Computed values

Formula	Space group	Method	Heat capacity at constant volume (50 K) [J/(mol K)]	Heat capacity at constant volume (100 K) [J/(mol K)]	Heat capacity at constant volume (200 K) [J/(mol K)]	Heat capacity at constant volume (298 K) [J/(mol K)]	Heat capacity at constant volume (600 K) [J/(mol K)]	Heat capacity at constant volume (1000 K) [J/(mol K)]	measured
SrRh2(P2O7)2	P-1, No. 2	r2SCAN	48	128	254	334	449	494	-
Sr3MnTi2O9	P-3m1, No. 164	r²SCAN+U	44	128	240	296	350	364	-
pyrite-type PbO2	Pa-3	r2SCAN	15.0	30.9	51.0	61.2	70.8	73.2	PbO2 (β, tetragonal, P42/mnm): heat capacity = 64.6 J/(mol K) (298 K)
CaGaB3O7	Cmme, No. 67	r2SCAN	13	50	118	170	248	278	-